Calculated properties

| Crystal | Theory | Remark | Density [g/cm3] | Modulus of elasticity in tension [GPa] | Mean cation coordination number | Mean bond length ⟨d⟩ [Å] | Formation energy [eV/atom] |
|---|---|---|---|---|---|---|---|
| amorphous B56Al18Mg18Si8 oxide | r²SCAN+rVV10 | a learned potential made the glass | 2.431 | 67.691 | 3.815 | 1.651 | -2.772 |